Q: What does HSE06+BSE give for MgAsSe3 (R-3)?
A: The median photon energy hν for optical transitions is 5.287 eV.

Q: What does DFT-PBEsol give for Ba2CuInO3S (P4/nmm) (+4.5% shear strain between [110] and [001])?
A: The median photon energy hν for optical transitions is 5.857 eV and the σ$_{shear}$ is 1.995 GPa.